Computed values

rhombohedral Sc8As4PS3 (R-3m, No. 166) by r²SCAN → distance to the convex hull 7 meV/atom, cohesive energy per atom 5.33 eV per atom, density of states at the Fermi energy 0.33 per eV per atom, band value of the electronic specific heat coefficient 12.6 mJ/(mol K²), theoretical density 4.24 g/cm³
TlMn3I8 (R-3m) by r2SCAN+U+rVV10 → distance to the convex hull 40 meV/atom, density of states at the Fermi energy 0.23 per eV per atom, band value of the electronic specific heat coefficient 6.5 mJ/(mol K²), theoretical density 5.32 g/cm³, formation energy with SOC -0.700 eV per atom